DFT results

YLu<sub>5</sub>Ru<sub>4</sub>Ni<sub>2</sub> in I4/mmm, at 1.5 GPa by r2SCAN+SOC → calculated energy band gap 0.0 eV
InGaScP<sub>3</sub> in P6<sub>3</sub>mc, on the lattice of InGaAlP3 by HSE12 → calculated energy band gap 1.8 eV
C<sub>13</sub>H<sub>9</sub>FO<sub>3</sub> in P-1 by HSE → calculated energy band gap 4.0 eV
La<sub>4</sub>Co<sub>3</sub>O<sub>9</sub> in Pnma by HSE → calculated energy band gap 3.1 eV
Rb<sub>5</sub>PuO<sub>6</sub> in C2/m by r2SCAN+U → calculated energy band gap 2.4 eV
Al<sub>2</sub>B<sub>5</sub>N<sub>6</sub>P in R3m, +3% biaxial strain in the (0001) plane by GGA-PBEsol → calculated energy band gap 0.0 eV
Li<sub>3</sub>PuCl<sub>8</sub> in R-3m by r2SCAN+rVV10 → calculated energy band gap 0.3 eV
KTl3Br4 in Cmmm by HSE → calculated energy band gap 2.9 eV